Computed values

PET-OMat-S (machine-learned potential) gives In3AlMn2 (Fmmm) a cell volume V of 471.8 Å³ and a number of formula units Z of 4.
MS-B86bl gives Ga2BaO4 (Fd-3m) a conventional cell volume (Z = 8) of 769.7 Å³.
r2SCAN+rVV10 predicts that ordered Sn0.3Ge0.6Si0.1 (R3m) has a unit cell volume (hexagonal axes) of 773.1 Å³ and a number of atoms in the cell of 30.
r2SCANh predicts that Cs2PtAu2C4N4 (P-1) has a cell volume V of 297.6 Å³, a number of atoms in the cell of 13 and a volume per atom of 22.89 Å³.
r2SCAN predicts that Mn2VTaSb2 (P-4m2) has a unit cell volume (Z = 1) of 111.4 Å³.
GFN1-xTB (tight binding) gives zincblende AlP a volume of the conventional unit cell of 172.0 Å³ and a number of atoms in the cell of 8.
PBE predicts that Hf3CN2 (C2/m) has a cell volume of 287.3 Å³ and a number of atoms in the cell of 24.
r2SCAN+rVV10 gives SnHgAg2I6 (P1) a unit cell volume (10 atoms) of 367.7 Å³.
HSE06 predicts that CaPd2AgZn2 (P-3m1) has a unit-cell volume of 111.5 Å³, a number of formula units Z of 1 and a volume per atom of 18.58 Å³.
PBE+U gives VNiCsF6 (Imma) a cell volume V (36 atoms) of 586.1 Å³ and a volume per atom of 16.28 Å³.
PBEsol predicts that MoCrTi4N6 (C2/m) has a cell volume of 221.7 Å³ and a number of atoms in the cell of 24.
r2SCAN gives AlKSe2 (I4/mcm) a unit cell volume (Z = 4) of 417.5 Å³ and a volume per atom of 26.09 Å³.
PBEsol gives ZnAg2GeSe3Te (Amm2) a conventional cell volume of 819.5 Å³ and a number of formula units Z of 4.
PBE predicts that Al2Ga2InP5 (Cm) has a unit cell volume of 436.5 Å³ and a number of formula units Z of 2.
r2SCAN predicts that Ag2SiSe3 (P2_1/c) has a cell volume V of 585.1 Å³ and a number of atoms in the cell of 24.
r2SCAN+rVV10 predicts that CuLaOTe (P4/nmm) has a unit-cell volume of 160.8 Å³ and a number of formula units Z of 2.